Co1 F4 In1 in No. 215 | PBE (remark: another spin order may be lower) | total magnetization per formula unit 2.20 μB
Gd4 O9 in No. 8 | r2SCAN+rVV10 (remark: the magnetic order is undecided) | total magnetic moment 0.00 μB/formula unit
CrF₃ (chromium trifluoride) in No. 167 | B3LYP (remark: in its own antiferromagnetic order) | magnetic moment 0.00 μB per formula unit
CrFeCo2 in I-4m2 | PBEsol (remark: doubtful; another spin order may be lower) | total magnetic moment 2.16 μB/formula unit
Ni2CoAgIn2 in Amm2 | PBEsol (remark: another spin order may be lower) | total spin moment 2.10 μB per formula unit
Ge2N in P21 | r2SCAN | total magnetic moment 0.00 μB per formula unit
Nb5Al2C3 in R-3m | r2SCAN | total magnetic moment 0.00 μB per formula unit
Al1 Co1 Cu1 Ni1 in No. 216 | RPBE (remark: not the ground state) | net moment 1.33 μB/formula unit
FePS₃ (iron phosphorus trisulfide) in No. 12 | optB88-vdW (remark: not the ground state) | total magnetic moment per formula unit 0.00 μB
Cl1 H1 Mn1 O1 in No. 36 | r2SCAN | total magnetization per formula unit 0.00 μB
Fe3 Hf1 in No. 194 | r2SCAN | total magnetic moment per formula unit 6.09 μB
D019 WIr₃ | r2SCAN+rVV10 | magnetic moment 0.00 μB/formula unit
Co10 Mo1 Si8 W1 in No. 139 | r2SCAN (remark: another spin order may be lower) | net magnetic moment 8.35 μB/formula unit
Ge3 P4 in No. 121 | r2SCAN | net moment per formula unit 0.00 μB
Ag2 Al1 Fe1 S4 in No. 82 | MVS (remark: another spin order may be lower) | magnetic moment 4.99 μB/formula unit
Cl4 Pu1 Se2 in No. 2 | r2SCAN+rVV10 | total spin moment 4.47 μB/formula unit